Computed values

## quartz (SiO2) (space group P3_221), nearest-neighbor K_i–Zr_Si pair
DFT-HSE06 results
metastable charge-state transition level (+/0) referenced to the VBM: 6.56 eV
metastable charge-state transition level (+/0) under the CBM: 1.23 eV